Calculated properties

## B1 hafnium carbide, uniaxial strain ∥ [110]: +1.5%
DFT (PBEsol) results
lowest zone-centre optic mode frequency (negative when imaginary): 429.1 cm-1
λ_ep: 0.189
electron mean free path at 300 K: 21.90 nm

## melt-quenched amorphous O0.6667Te0.3333, Ge substituting for Te (Ge_Te), arithmetic mean over sites
HSE06 hybrid DFT results
remark: this method failed its lab check; a learned potential made the glass; the carrier often lies away from the defect
(0/+) defect level above the top of the valence band: 0.64 eV
(0/+) defect level below the bottom of the conduction band: 3.28 eV
(-/0) defect level above the top of the valence band: 2.95 eV
(-/0) defect level below the bottom of the conduction band: 0.97 eV
(2-/-) defect level above the top of the valence band: 1.78 eV
(2-/-) defect level below the bottom of the conduction band: 2.14 eV